At the r²SCAN+D4 level, MoPo2 in P63/mmc, hexagonal shows a unit cell volume (Z = 2) of 169.0 Å³. At the DFT-r2SCAN level, Hf2GeSi3 in C2221, orthorhombic shows a unit cell volume of 393.4 Å³ and a number of formula units Z of 4. According to DFT-r2SCAN, L21 Ir2MnGa has a unit cell volume of 221.8 Å³ and a number of atoms in the cell of 16. At the RPBE level, Na2TaNbO6 in R3, rhombohedral shows a cell volume V (hexagonal axes) of 379.6 Å³, a number of atoms in the cell of 30 and a volume per atom of 12.65 Å³.